Computed values

* MgNH (magnesium imide) [P6/m, hexagonal], C_N: hybrid DFT (HSE06) (3+/2+) CTL above the VBM 0.42 eV, (3+/2+) CTL below the CBM 3.09 eV, (2+/0) CTL above the VBM 1.57 eV, (2+/0) CTL below the CBM 1.94 eV, (0/1-) CTL above the VBM 2.56 eV, (0/1-) CTL below the CBM 0.95 eV
* VRh3 on F-terminated diamond(110): DFT (r2SCAN) areal energy density of the interface -2.29 J m-2
* UPdKSe3 [Cmcm, orthorhombic]: r²SCAN+rVV10 maximum spin moment within an atomic sphere 1.65 μB
* Cd2Si2AsP3 [C2], Si vacancy, in the growth that favours it most: r²SCAN with HSE06 band edges (remark: further charges may be stable) defect formation energy at mid-gap 2.30 eV